Calculated properties

| Formula | Symmetry | Theory | Mean bond length at the Pd site for 12-fold coordination [angstrom] |
|---|---|---|---|
| Fe8Pt6CoPd | P-1 | DFT-r2SCAN | 2.720 |